formula, space group, case, theory, result
LuV0.75Co0.25O3, Pnma, random alloy, r2SCAN+U, average first-neighbour V–O interatomic distance 1.99 Å; average first-neighbour Co–O interatomic distance 2.07 Å
Cu₂Hg₀.₂₅Fe₀.₇₅SiS₄, Pmn2₁, disordered solid solution, r²SCAN, average first-neighbour Hg–S interatomic distance 2.55 Å; average first-neighbour Fe–S interatomic distance 2.34 Å
Cd0.1Zn0.9SnAs2, I-42d, random alloy, r2SCAN+rVV10, average first-neighbour Cd–As interatomic distance 2.61 Å; average first-neighbour Zn–As interatomic distance 2.46 Å
VCrO3, R-3c, random alloy, r2SCAN+U, average first-neighbour V–O interatomic distance 2.02 Å; average first-neighbour Cr–O interatomic distance 2.00 Å